Computed values

1. Sr6Bi2AsN (P2_1/c): r²SCAN+rVV10 bulk modulus 39 GPa
2. FeVSbO6 (P4_2nm): r²SCAN+U bulk modulus 226 GPa
3. CaLaGa4 (Imm2): HISS bulk modulus 61 GPa
4. PrNiIn (P-62m): DFT-r2SCAN bulk modulus 82 GPa
5. Hf2WCr2Mo (C2/m): MACE-MPA-0 (machine-learned potential) bulk modulus 203 GPa
6. Y4MgCr3O12 (P-1): r²SCAN+U bulk modulus 192 GPa
7. Y2Cr3O12 (Fddd): DFT-r2SCAN bulk modulus 75 GPa
8. TiGeSi (Cmcm): DFT-r2SCAN bulk modulus 125 GPa
9. LaRh6Bi4 (P-6m2): DFT-r2SCAN bulk modulus 139 GPa
10. HfNb2C2 (R-3m): DFT-r2SCAN bulk modulus 236 GPa
11. Sc2PtCu (Fm-3m): DFT-r2SCAN bulk modulus 124 GPa
12. La3Al2Sn2 (Immm): DFT-r2SCAN bulk modulus 60 GPa
13. TaNbNiAl (F-43m), on the lattice of TaMoNiAl: PET-OMat-S (machine-learned potential) bulk modulus 188 GPa
14. LaY6Sc (P4/mmm): DFT-r2SCAN bulk modulus 37 GPa
15. Pa2SnS6 (C2/c): r²SCAN+rVV10 bulk modulus 22 GPa
16. Zr3N2 (R-3c): DFT-r2SCAN bulk modulus 206 GPa